Computed values

r2SCAN+rVV10 predicts that CaLa2Zn8 [Immm, #71] has a unit cell volume of 453.0 Å³, a number of atoms in the cell of 22 and a volume per atom of 20.59 Å³.
GGA-PBEsol predicts that CGe3Si6 [Cm, #8] has a unit cell volume of 373.6 Å³, a number of formula units Z of 2 and a volume per atom of 18.68 Å³.
AM05+SOC predicts that Pb2S3Sn [I4/mmm, #139] has a unit cell volume of 300.1 Å³, a number of atoms in the cell of 12 and a volume per atom of 25.01 Å³.
MACE-MPA-0 (machine-learned potential) gives GePbSSe [Pmc2_1, #26] a unit cell volume (Z = 2) of 206.9 Å³ and a volume per atom of 25.87 Å³.